According to r2SCAN+rVV10, MnCr2Te4 (manganese chromium telluride) [Fd-3m] has a mean atoms-in-molecules (AIM) basin volume for Mn of 17.1 Å³, a mean atoms-in-molecules (AIM) basin volume for Cr of 12.4 Å³ and a mean atoms-in-molecules (AIM) basin volume for Te of 36.6 Å³.

At the HSE06 hybrid DFT level, Gd3SiSe2 [Immm] shows a theoretical band gap of 0.0 eV.